Calculated properties

* cubic Mn1 Zn12 [No. 204], lattice fixed to that of MnAl12: OFR2 electronic DOS in a window of about ±0.4 eV centered on the Fermi energy 0.399 states/eV per atom, spin polarisation in the vicinity of the Fermi level -10.53 %, largest local magnetic moment (spin contribution) 3.358 μ_B
* trigonal strontium orthosilicate [No. 164]: r²SCAN K0 75 GPa
* tetragonal Ni4 Sb1 Sn1 [No. 99], shear strain of +3% between the [001] and [110] directions: GGA-PBEsol electronic DOS in a window of about ±0.2 eV centered on the Fermi energy 0.680 states/eV per atom, strain-induced change in total energy 1.867 meV atom⁻¹, shear stress 1.393 GPa
* monoclinic Al3 Ga1 In1 Sb5 [No. 8], under biaxial strain of +0.8% in the (001) plane: r²SCAN calculated smallest valence-to-conduction band gap at the same k-point 1.024 eV
* monoclinic Br4 Cl2 K2 Pu1 [No. 12]: HSE calculated E_gap 2.25 eV
* zinc(II) oxide, nearest-neighbor Ga_{Zn}–F_{O} pair: HSE binding energy Eb ((F_{O}–Ga_{Zn})^{••} formed from F_{O}^{•} + Ga_{Zn}^{•}, positive if bound) -0.90 eV
* monoclinic In1 Mo1 Nb1 O7 [No. 11]: r²SCAN electronic part of the relative permittivity at the r²SCAN level 4.72
* rhombohedral Pt2 Sc1 Sr1 [No. 166]: r²SCAN plasma frequency ωp 3.53 eV, root-mean-square Fermi velocity 4.74 ×10⁵ m/s, λ × ρ0 20.2 ×10⁻¹⁶ Ω m², minimum plasma energy ħω_p 3.39 eV, max. plasma freq. 3.79 eV, ρλ product along the best axis 17.4 ×10⁻¹⁶ Ω m²
* tetragonal In4 Sn1 Te5(110) slab [No. 139], 12.4-Å-thick slab: mBEEF work function Φ 4.59 eV
* orthorhombic Ca3 Ru1 [No. 62]: r²SCAN 400–700 nm absorption cross section per volume of a sphere in water in the small-particle limit 24 μm²/μm³, 700–1350 nm absorption cross section per volume of a sphere in water in the small-particle limit 6.5 μm²/μm³
* tetragonal Co1 Pd2 Pt1(100) slab [No. 99], outermost layer half a layer of PdPt, subsurface CoPd: r²SCAN azimuthally averaged tensile surface stress 0.9 N/m
* triclinic C18H4Cl4N4S4 [No. 2]: r2SCAN+rVV10 energy separation ΔE to the next valence band 1.32 eV